{"compound": "Mo7Zr", "space_group": "#123", "method": "linear response in r2SCAN", "electron-phonon coupling λ": 0.35}
{"compound": "AlNb6Ta", "space_group": "#200", "method": "linear response in r2SCAN", "electron-phonon coupling λ": 0.63}
{"compound": "ZnY4S3", "space_group": "#139", "method": "linear response in r2SCAN", "electron-phonon coupling λ": 0.18}
{"compound": "MoZrGe", "space_group": "#64", "method": "linear response in PBEsol", "electron-phonon coupling λ": 0.61}
{"compound": "Mo2Si2P5", "space_group": "#160", "system": "spin-orbit: if heavy", "method": "linear response in r2SCAN", "electron-phonon coupling λ": 0.18}
{"compound": "Al4CoSr", "space_group": "#51", "method": "linear response in r2SCAN", "electron-phonon coupling λ": 0.29}
{"compound": "Al3PdSc3Si2", "space_group": "#189", "method": "linear response in r2SCAN", "electron-phonon coupling λ": 0.40}
{"compound": "PtMgGe", "space_group": "#62", "method": "linear response in r2SCAN", "electron-phonon coupling λ": 0.52}